With HSE06 with spin–orbit coupling, we obtain for negative charge carriers (e⁻) in Ag2CdGeTe4 (#82) a maximum S²σ/τ at 300 K for abs(S) ≥ 100 μV/K of 3.2 ×10¹⁰ W/(m K² s).

With r2SCAN with spin–orbit coupling, we obtain for negative charge carriers (e⁻) in InCl (#63) a maximum S²σ/τ at 300 K of 9.3 ×10¹⁰ W/(m K² s), a maximum S²σ/τ at 600 K of 27 ×10¹⁰ W/(m K² s) and a maximum S²σ/τ at 900 K of 48 ×10¹⁰ W/(m K² s).

With HSE06 with spin–orbit coupling, we obtain for negative charge carriers (e⁻) in Cu2WO4 (#2) (remark: The electrons are so heavy that they may hop rather than move in bands, which the calculation assumes) a maximum S²σ/τ at 300 K of 7.0 ×10¹⁰ W/(m K² s), a maximum S²σ/τ at 600 K of 9.9 ×10¹⁰ W/(m K² s) and a maximum S²σ/τ at 900 K of 11 ×10¹⁰ W/(m K² s).

With HSE06 with spin–orbit coupling, we obtain for positive charge carriers (holes) in MgPtAu2O4 (#10) a maximum S²σ/τ at 900 K for abs(S) ≥ 100 μV/K of 26 ×10¹⁰ W/(m K² s).

With HSE06 with spin–orbit coupling, we obtain for negative charge carriers (e⁻) in RbPO2F2 (#62) a maximum S²σ/τ at 300 K of 3.1 ×10¹⁰ W/(m K² s), a maximum S²σ/τ at 600 K of 8.5 ×10¹⁰ W/(m K² s) and a maximum S²σ/τ at 900 K of 15 ×10¹⁰ W/(m K² s).

With HSE06 with spin–orbit coupling, we obtain for negative charge carriers (e⁻) in CaNb2F12 (#5) (remark: The electrons are so heavy that they may hop rather than move in bands, which the calculation assumes) a maximum S²σ/τ at 300 K of 3.3 ×10¹⁰ W/(m K² s), a maximum S²σ/τ at 600 K of 3.0 ×10¹⁰ W/(m K² s) and a maximum S²σ/τ at 900 K of 2.6 ×10¹⁰ W/(m K² s).

With r2SCAN with spin–orbit coupling, we obtain for electrons in BaCa2(AsO4)2 (R-3) a maximum S²σ/τ at 300 K of 2.8 ×10¹⁰ W/(m K² s), a maximum S²σ/τ at 600 K of 7.6 ×10¹⁰ W/(m K² s) and a maximum S²σ/τ at 900 K of 13 ×10¹⁰ W/(m K² s).

With r2SCAN with spin–orbit coupling, we obtain for positive charge carriers (holes) in PbFCl-type BaClF a maximum S²σ/τ at 300 K of 8.7 ×10¹⁰ W/(m K² s), a maximum S²σ/τ at 600 K of 21 ×10¹⁰ W/(m K² s) and a maximum S²σ/τ at 900 K of 25 ×10¹⁰ W/(m K² s).

With r2SCAN with spin–orbit coupling, we obtain for holes in Cs2Al2Si3O10 (Fdd2) a maximum S²σ/τ at 300 K of 7.0 ×10¹⁰ W/(m K² s), a maximum S²σ/τ at 600 K of 7.4 ×10¹⁰ W/(m K² s) and a maximum S²σ/τ at 900 K of 7.2 ×10¹⁰ W/(m K² s).

Calculations on holes in LiIrSn4 (I4/mcm) with r2SCAN with spin–orbit coupling (remark: The undoped crystal's own electrons and holes change the coefficient by 10 μV/K or more up to 10²¹ per cm³ at 300 K, up to 10²¹ at 600 K and up to 10²¹ at 900 K, and the second set's often at heavier doping and lower temperature too. Those values, of which some even have their sign reversed, hang on the overlap, and on giving electrons and holes the same relaxation time. HSE06 gives these bands no gap) yield a maximum S²σ/τ at 300 K of 8.7 ×10¹⁰ W/(m K² s), a maximum S²σ/τ at 600 K of 11 ×10¹⁰ W/(m K² s) and a maximum S²σ/τ at 900 K of 8.1 ×10¹⁰ W/(m K² s).

With r2SCAN with spin–orbit coupling, we obtain for negative charge carriers (e⁻) in AgAl5Se8 (#111) a maximum S²σ/τ at 300 K for abs(S) ≥ 100 μV/K of 5.7 ×10¹⁰ W/(m K² s) and a maximum S²σ/τ at 600 K for abs(S) ≥ 100 μV/K of 24 ×10¹⁰ W/(m K² s).

Calculations on positive charge carriers (holes) in AgSnVO5 (#15) with HSE06 with spin–orbit coupling (remark: The holes are so heavy that they may hop rather than move in bands, which the calculation assumes) yield a maximum S²σ/τ at 300 K of 13 ×10¹⁰ W/(m K² s), a maximum S²σ/τ at 600 K of 13 ×10¹⁰ W/(m K² s) and a maximum S²σ/τ at 900 K of 11 ×10¹⁰ W/(m K² s).